r²SCAN predicts that tetragonal zinc silicon diarsenide (P4̄2c) has a hydrogenic donor ionization energy ED of 14.5 meV, a hydrogenic donor radius of 38.3 angstrom and an ε_static (point-charge screening) of 12.9.
r2SCAN+rVV10 predicts that hexagonal Sr₂Mg₂CuAs₃ (P6₃/mmc) has a hydrogenic donor ionization energy ED of 35.2 meV, a hydrogenic donor radius of 13.3 angstrom and an ε_static (point-charge screening) of 14.8.